compound; symmetry; functional; remark; result
CrZrN2; P4/mmm; LDA; another spin order may be lower; net moment 2.83 μB/formula unit
NaAlS2; R-3m; r2SCAN+rVV10; -; total magnetic moment per formula unit 0.00 μB
MnTi2CN2; #156; PBE; another spin order may be lower; total magnetization 1.59 μB per formula unit
Ni6Pt2PdMn3; #12; SOGGA; another spin order may be lower; net magnetic moment 13.82 μB/formula unit
Cu2Pd5V; #55; r2SCAN; -; magnetic moment per formula unit 0.00 μB
AgIrEuH6; #216; r2SCAN; -; magnetic moment 7.00 μB/formula unit
Fe4Eu2AsP3; #38; HSEsol; another spin order may be lower; total spin moment per formula unit 13.77 μB
KSbSe2; Pm; r2SCAN+rVV10; -; net moment per formula unit 0.00 μB